Q: What does rVV10 give for CdSnAsSb in #9?
A: The volume of the conventional unit cell (16 atoms) is 532.3 Å³.

Task: estimate the GGA-PBEsol result for Ge₉Si in #119.
Answer: volume of the conventional unit cell 450.0 Å³ and number of formula units Z 2

Task: estimate the r²SCAN+rVV10 result for ordered GaSb₀.₂₅As₀.₇₅ in #156.
Answer: cell volume V 191.6 Å³ and number of atoms in the cell 8

Task: estimate the SOGGA result for Fe₃CoNi in #63.
Answer: unit cell volume 216.5 Å³, number of atoms in the cell 20 and volume per atom 10.82 Å³

Task: estimate the BEEF-vdW result for MgZn₂S₂Te in #44.
Answer: conventional cell volume (12 atoms) 294.5 Å³ and volume per atom 24.54 Å³

Q: What does GGA-PBEsol give for Pb4SiGe3 in R3m?
A: The volume of the conventional unit cell (hexagonal axes) is 704.3 Å³ and the number of formula units Z is 3.

Task: estimate the r²SCAN+rVV10 result for NaMo3Tc3Te3Se3S2 in R3.
Answer: cell volume (hexagonal axes, 45 atoms) 979.2 Å³

Task: estimate the GGA-PBEsol result for ScPbIO₆ in #149.
Answer: cell volume (Z = 1) 130.9 Å³

Q: What does rigid-ion Morse (force field) give for SrGe₄O₉ in #5?
A: The cell volume is 370.6 Å³ and the number of formula units Z is 2.

Task: estimate the r²SCAN+rVV10 result for ZnNiIn4Al4F30 in P-1.
Answer: cell volume V (Z = 1) 468.0 Å³ and volume per atom 11.70 Å³

Q: What does HSE give for LiZnBO₃ in #1?
A: The cell volume V is 59.46 Å³ and the number of atoms in the cell is 6.

Q: What does r²SCAN+rVV10 give for Hg₃Ge₂₃ in #223?
A: The volume of the unit cell (52 atoms) is 1185 Å³.